IrCo2Fe (space group No. 225); r2SCAN; theoretical density: 12.26 g/cc; formation energy ΔE_cp relative to the most competing phases: 54 meV/atom; cohesive energy E_c: 5.37 eV per atom; DOS at E_F: 0.82 per eV per atom